Formula & Symmetry & Functional & Result \\
\hline
intermetallic Mg4PdAg & F-43m & r2SCAN & unit-cell volume 1824 Å³; number of formula units Z 16; volume per atom 19.00 Å³ \\
barium hexaboride & Pm-3m & r2SCAN & unit cell volume 77.70 Å³; number of formula units Z 1 \\
HfTi2O6 (hafnium titanium oxide) & C2 & PBE & unit-cell volume 380.9 Å³; number of atoms in the cell 18 \\
BaPbO3 & Imma & PBEsol & unit cell volume 313.6 Å³; number of atoms in the cell 20 \\
ordered AsSeBr0.75Cl0.25 & Cm & r2SCAN+D3(BJ) & unit cell volume 608.5 Å³; number of atoms in the cell 24; volume per atom 25.35 Å³ \\
ordered Cd0.375Hg0.375Zn0.25Se & Cmm2 & PET-OMat-S (machine-learned potential) & cell volume (32 atoms) 913.6 Å³ \\
ScYPt2 & P4/mmm & HSEsol+SOC & conventional cell volume 75.49 Å³; number of atoms in the cell 4 \\
LuNbB4 (lutetium niobium boride) & P6/mmm & r2SCAN & cell volume V 59.88 Å³; number of formula units Z 1; volume per atom 9.980 Å³ \\
CsZnAs (cesium zinc arsenide) & P63/mmc & PET-OMat-S (machine-learned potential) & unit cell volume 192.6 Å³; number of formula units Z 2 \\
GaAl2As3 (gallium aluminum arsenide) & Cm & PBEsol & conventional cell volume 275.8 Å³; number of formula units Z 2 \\
tellurium & P4/mmm & PET-MAD-S 1.6 (machine-learned potential) & volume of the conventional unit cell (1 atom) 32.44 Å³; volume per atom 32.44 Å³ \\
intermetallic Fr3RbCu4 & Pmmm & HSE06 & unit-cell volume (Z = 1) 348.8 Å³ \\
Ti3MoSi2C6 & C2 & r2SCAN & cell volume (Z = 2) 291.5 Å³ \\
intermetallic Ru7Rh & Fmm2 & MACE-MPA-0 (machine-learned potential) & volume of the conventional unit cell 444.2 Å³; number of formula units Z 4 \\
intermetallic Nb2Au & P4/nmm & PBEsol & cell volume V 104.2 Å³; number of formula units Z 2; volume per atom 17.37 Å³ \\
AgInSiTe4 & Pc & r2SCAN+rVV10 & volume of the unit cell (Z = 2) 443.8 Å³; volume per atom 31.70 Å³ \\
hexagonal delafossite ScCuO2 & - & rigid-ion Morse (force field) & conventional cell volume 101.8 Å³; number of formula units Z 2 \\
GeSi3 & C2/m & optB86b-vdW & cell volume 337.1 Å³; number of formula units Z 4 \\
SnGe2SiO8 & C2 & r2SCAN & volume of the conventional unit cell (24 atoms) 362.4 Å³ \\
ordered In0.5Ga0.5S0.25Se0.75 & Pm & PET-OMat-S+D3(BJ) (machine-learned potential) & unit cell volume 208.2 Å³; number of atoms in the cell 8; volume per atom 26.03 Å³ \\
CaPd2Ga3 & P6/mmm & r2SCAN+SOC & unit-cell volume (Z = 1) 106.0 Å³; volume per atom 17.67 Å³ \\
Pb2LaNbO6 (lead lanthanum niobium oxide) & P4/mmm & MACE-MPA-0 (machine-learned potential) & cell volume (10 atoms) 163.7 Å³; volume per atom 16.37 Å³ \\
NaMgAs (sodium magnesium arsenide) & P4/nmm & PBEsol & volume of the conventional unit cell (Z = 2) 136.7 Å³ \\
Ga2SiSe & I-42d & PBEsol+D3(BJ) & unit cell volume 363.1 Å³; number of atoms in the cell 16; volume per atom 22.69 Å³ \\
KTlS2 (potassium thallium sulfide) & P-6m2 & SCAN+rVV10 & unit cell volume 117.4 Å³; number of atoms in the cell 4 \\
intermetallic AuNi3Sn4 & P2/m & PBEsol & unit cell volume 144.1 Å³; number of formula units Z 1 \\
K4Tc2OCl10 & I4/mmm & r2SCAN+rVV10 & unit cell volume (34 atoms) 848.6 Å³ \\
Li2MgZnN2 & R3m & PET-OMat-S (machine-learned potential) & cell volume (hexagonal axes, 18 atoms) 183.6 Å³ \\
Cd4ZnSe2Te3 & R3m & r2SCAN & unit cell volume (hexagonal axes) 937.9 Å³; number of formula units Z 3; volume per atom 31.26 Å³ \\
Ga2Sb (gallium antimonide) & P63/mmc & PBEsol & unit cell volume 127.7 Å³; number of atoms in the cell 6 \\
BaZnF6 & R-3m & r2SCAN & unit-cell volume (hexagonal axes, 24 atoms) 337.0 Å³ \\
ruthenium(III) oxide & Cmcm & PET-OMat-S (machine-learned potential) & volume of the conventional unit cell (Z = 4) 209.0 Å³; volume per atom 10.45 Å³ \\